Computed values

crystal & symmetry & functional & remark & net magnetisation per formula unit [μ_B] \\
\hline
WO2I2 & C2/c & r2SCAN+D4 & - & 0.00 \\
Hf$_{3}$TaMn$_{4}$ & P4/mmm & DFT (PBEsol) & doubtful & 0.88 \\